First-principles data

When Cl as an interstitial at the interface of Si0.5Ge0.5 on Si(110) (1.19×10¹⁴ per cm²) is calculated with HSE06 (remark: the alloy is an ordered stand-in), the energy of an interstitial in bulk Si relative to the main interface site is 0.19 eV, the ΔE (interface interstitial minus main interface site) is 0.00 eV and the interstitial energy in the Si0.5Ge0.5 interior with respect to the main interface site is -0.03 eV. We ran r2SCAN on interstitial H at the TiN(111)/Si(111) interface (1.95×10¹⁴ cm⁻²) (remark: another sort of site lies lower; the contact is strongly strained; an idealized interface; this method failed its lab check) and found that its energy of an interstitial in bulk Si relative to the main interface site is 2.27 eV, its ΔE (interface interstitial minus main interface site) is 0.00 eV, its ΔE_site (Si-substitutional, at interface, main interface site = 0) is -0.11 eV and its interstitial energy in the TiN interior with respect to the main interface site is 3.25 eV. We ran r2SCAN on In in place of Ge or Si at the interface of NiSi0.5Ge0.5(10-1) on Si0.5Ge0.5(111) (1.88×10¹⁴ per cm²) (remark: an idealized interface; this method failed its lab check) and found that its energy at the Ge site in bulk Si0.5Ge0.5 relative to the main interface site is 1.39 eV, its energy at the Si site in bulk Si0.5Ge0.5 relative to the main interface site is 1.30 eV, its relative energy (Si-site substitution in the 6th Si0.5Ge0.5 atomic layer vs. main interfacial site) is 1.31 eV, its relative energy ΔE at the substitutional Ge site in the third atomic layer of Si0.5Ge0.5 (main interface site taken as zero) is 1.03 eV, its relative energy when substituting for Si in the first Si0.5Ge0.5 atomic layer (main interface site = 0) is 0.85 eV and its relative energy when substituting for Si in the first NiSi0.5Ge0.5 atomic layer (main interface site = 0) is 0.00 eV. We ran r2SCAN on C54-TiSi2(311)/Si(111) interface with S substituted for Si (1.3×10¹⁴ cm⁻²) (remark: the contact is strongly strained; a lone dopant may differ; an idealized interface; this method failed its lab check) and found that its substitutional impurity energy in the bulk of the silicon, referenced to the principal interfacial site is 1.97 eV, its energy for Si-site substitution in the sixth atomic plane of Si with respect to the main interfacial site is 1.85 eV, its energy change on moving the impurity from the main interface site to a substitutional site in the third atomic layer of Si is 1.38 eV, its energy at the substitutional site in the second Si atomic layer relative to the main interface site is 0.34 eV, its relative energy when substituting for Si in the first Si atomic layer (main interface site = 0) is 0.82 eV and its substitutional site energy on the Si site in the first atomic layer of C54-TiSi2, relative to the main interface site is 0.00 eV. We ran HSE06 on substitutional Be on Ge or Si sites at the Ge/Si(111) interface (1.95×10¹⁴ cm⁻²) and found that its substitutional impurity energy in the bulk of the silicon, referenced to the principal interfacial site is 1.23 eV, its energy at the substitutional site in the second Ge atomic layer relative to the main interface site is 0.00 eV and its substitutional impurity energy in the bulk of the germanium, referenced to the principal interfacial site is -0.19 eV. We ran r2SCAN on Cl_i at the AlN/GaN(0001) heterointerface (2.85×10¹⁴ cm⁻²) and found that its interstitial energy in the GaN interior with respect to the main interface site is 0.21 eV, its ΔE (interface interstitial minus main interface site) is 0.00 eV and its interstitial energy in the AlN interior with respect to the main interface site is 0.47 eV. When Sn substituting for Si at the TiN(001)/Si(001) interface (1.35×10¹⁴ cm⁻²) is calculated with r2SCAN (remark: an idealized interface; this method failed its lab check), the substitutional impurity energy in the bulk of the silicon, referenced to the principal interfacial site is 0.48 eV, the E(Si site, 7th Si atomic layer) − E(main interface site) is 0.46 eV, the energy change on moving the impurity from the main interface site to a substitutional site in the third atomic layer of Si is 0.11 eV, the energy at the substitutional site in the second Si atomic layer relative to the main interface site is 0.08 eV and the relative energy when substituting for Si in the first Si atomic layer (main interface site = 0) is 0.00 eV. When Mn incorporated on Al or Ga sites at the Al0.25Ga0.75As/GaAs(001) heterojunction interface (1.56×10¹⁴ cm⁻²) is calculated with r2SCAN, the energy at the Ga site in bulk GaAs relative to the main interface site is -0.02 eV, the energy at the Ga site in the seventh atomic layer of GaAs relative to the main interface site is -0.01 eV, the relative energy ΔE at the substitutional Ga site in the third atomic layer of GaAs (main interface site taken as zero) is 0.00 eV, the relative energy when substituting for Ga in the first GaAs atomic layer (main interface site = 0) is 0.00 eV, the E_rel (Ga site, Al0.25Ga0.75As atomic layer 2, main interface site = 0) is 0.01 eV and the E_rel (Al site, Al0.25Ga0.75As atomic layer 2, main interface site = 0) is 0.00 eV. We ran r2SCAN on As substituting for Si at the Ti5Si3(0001)/Si(111) interface (1.95×10¹⁴ cm⁻²) (remark: another sort of site lies lower; the contact is strongly strained; an idealized interface; this method failed its lab check) and found that its substitutional impurity energy in the bulk of the silicon, referenced to the principal interfacial site is 1.25 eV, its energy for Si-site substitution in the sixth atomic plane of Si with respect to the main interfacial site is 1.11 eV, its energy change on moving the impurity from the main interface site to a substitutional site in the third atomic layer of Si is 0.61 eV, its energy at the substitutional site in the second Si atomic layer relative to the main interface site is 0.25 eV, its relative energy when substituting for Si in the first Si atomic layer (main interface site = 0) is 0.48 eV and its relative energy when substituting for Si in the first Ti5Si3 atomic layer (main interface site = 0) is 0.31 eV. When Al substituting for Si at the Pt2Si(001)/Si(001) interface (1.69×10¹⁴ cm⁻²) is calculated with r2SCAN (remark: the contact is strongly strained; an idealized interface; this method failed its lab check), the substitutional impurity energy in the bulk of the silicon, referenced to the principal interfacial site is 1.29 eV, the E(Si site, 7th Si atomic layer) − E(main interface site) is 1.20 eV, the energy change on moving the impurity from the main interface site to a substitutional site in the third atomic layer of Si is 0.84 eV, the energy at the substitutional site in the second Si atomic layer relative to the main interface site is 0.93 eV, the relative energy when substituting for Si in the first Si atomic layer (main interface site = 0) is 0.73 eV and the relative energy when substituting for Si in the first Pt2Si atomic layer (main interface site = 0) is 0.00 eV. When Ti in place of Mo at the interface of MoSi2(110) on Si(001) (1.12×10¹⁴ per cm²) is calculated with HSE06 (remark: another sort of site lies lower; an idealized interface; the same calculation in r2SCAN failed its lab check), the relative energy when substituting for Si in the first MoSi2 atomic layer (main interface site = 0) is -0.17 eV, the E_rel (Mo site, MoSi2 atomic layer 2, main interface site = 0) is -0.01 eV and the energy at the Mo site in bulk MoSi2 relative to the main interface site is 0.49 eV. We ran r2SCAN on Te replacing Si at the interface between Si(001) and SiO2, graded interface structure (1.69×10¹⁴ cm⁻²) (remark: another sort of site lies lower; energies inside the oxide are probably several eV too high; a lone dopant may differ; an idealized interface; this method failed its lab check) and found that its energy at the Si site in bulk SiO2 relative to the main interface site is 6.26 eV and its energy at the O site in bulk SiO2 relative to the main interface site is -0.23 eV. When Pt_Ni substitutional defect at the interface between NiSi(101) and Si(111) (1.95×10¹⁴ cm⁻²) is calculated with r2SCAN (remark: an idealized interface; this method failed its lab check), the substitutional impurity energy in the bulk of the silicon, referenced to the principal interfacial site is 1.88 eV, the E_rel (Ni site, NiSi atomic layer 2, main interface site = 0) is 0.00 eV and the energy at the Ni site in bulk NiSi relative to the main interface site is 0.28 eV. When the Ge/Si0.25Ge0.75(001) heterojunction with an interfacial Ge or Si atom replaced by P (1.59×10¹⁴ cm⁻²) is calculated with HSE06 (remark: the alloy is an ordered stand-in), the energy at the Ge site in bulk Si0.25Ge0.75 relative to the main interface site is 0.01 eV, the relative energy ΔE at the substitutional Ge site in the third atomic layer of Si0.25Ge0.75 (main interface site taken as zero) is 0.00 eV, the E_rel (Ge site, Si0.25Ge0.75 atomic layer 2, main interface site = 0) is 0.01 eV and the substitutional impurity energy in the bulk of the germanium, referenced to the principal interfacial site is 0.08 eV. When Ga in place of In at the interface of TiN(001) on InP(001) (1.43×10¹⁴ per cm²) is calculated with r2SCAN (remark: an idealized interface; this method failed its lab check on Si and Ge), the energy at the In site in bulk InP relative to the main interface site is 0.20 eV, the relative energy (In-site substitution in the 6th InP atomic layer vs. main interfacial site) is 0.20 eV, the relative energy for In-site substitution in the fourth InP atomic layer (main interface site = 0) is 0.00 eV and the E_rel (In site, InP atomic layer 2, main interface site = 0) is 0.28 eV. When arsenic replacing silicon at the interface between type-A NiSi2(111) and Si(111) (1.95×10¹⁴ cm⁻²) is calculated with HSE06 (remark: an idealized interface; the same calculation in r2SCAN failed its lab check), the substitutional impurity energy in the bulk of the silicon, referenced to the principal interfacial site is 0.53 eV, the energy change on moving the impurity from the main interface site to a substitutional site in the third atomic layer of Si is 0.30 eV, the energy at the substitutional site in the second Si atomic layer relative to the main interface site is 0.02 eV, the relative energy when substituting for Si in the first Si atomic layer (main interface site = 0) is 0.00 eV and the energy at the Si site in bulk NiSi2 relative to the main interface site is 0.79 eV. When B on the shared Ge/Si sublattice at the interface of CoSi2(001) with Si0.5Ge0.5(001) (1.62×10¹⁴ cm⁻²) is calculated with r2SCAN (remark: another sort of site lies lower; the contact is strongly strained; an idealized interface; this method failed its lab check), the relative energy when substituting for Si in the first CoSi2 atomic layer (main interface site = 0) is 0.00 eV, the E_rel (Si site, CoSi2 atomic layer 2, main interface site = 0) is 0.63 eV, the energy at the Co site in bulk CoSi2 relative to the main interface site is 0.38 eV and the energy at the Si site in bulk CoSi2 relative to the main interface site is 1.85 eV.